At the DFT (r2SCAN) level, Rb3Au3As2 (R-3m, rhombohedral) shows a high-frequency dielectric constant of 7.32.

According to DFT (r2SCAN), SrBC3N3 (R-3c) has a high-frequency dielectric constant of 4.12, a lowest zone-centre optical mode frequency of 54 cm-1 and a max. Gamma-point phonon frequency (incl. LO/TO splitting) of 2166 cm-1.

According to DFT (r2SCAN), LiScSe2 (R-3m) has a high-frequency dielectric constant of 7.17.